DFT results

Task: estimate the DFT-r2SCAN result for Sc$_2$Pd (#227).
Answer: electrons outside the atoms per formula unit 0.33

Q: What does DFT-r2SCAN give for Y$_4$N$_3$ (#139)?
A: The electrons outside the atoms per formula unit is 0.56.

Q: What does DFT-r2SCAN give for Ba6Rh2Pd (P-31m)?
A: The electrons outside the atoms per formula unit is 0.12.

Task: estimate the DFT-r2SCAN result for Y$_4$N$_2$S (#12).
Answer: electrons outside the atoms per formula unit 0.26

Q: What does DFT-r2SCAN give for Ti$_8$CoAg$_3$ (#123)?
A: The electrons outside the atoms per formula unit is 0.62.

Task: estimate the DFT-r2SCAN result for Hf$_3$N$_2$ (#160).
Answer: electrons outside the atoms per formula unit 0.16

Q: What does DFT-r2SCAN give for Sr$_{12}$Au$_6$In (#204)?
A: The electrons outside the atoms per formula unit is 0.86.

Q: What does DFT-r2SCAN give for Sr$_3$TcN$_3$ (#148)?
A: The electrons outside the atoms per formula unit is 0.31.